Simulation summary

| formula | symmetry | method | result |
|---|---|---|---|
| Hf2Pt6B | Fm-3m | GGA-PBEsol | unit-cell volume 548.2 Å³; number of atoms in the cell 36; volume per atom 15.23 Å³ |
| InN | F-43m | PET-OMat-S (machine-learned potential) | cell volume V (8 atoms) 128.9 Å³ |
| ScCo3Al2 | P4/mmm | r²SCAN | cell volume V (Z = 1) 74.61 Å³ |
| ZrTiSe2Te2 | P-3m1 | rev-vdW-DF2 | cell volume (6 atoms) 154.4 Å³; volume per atom 25.74 Å³ |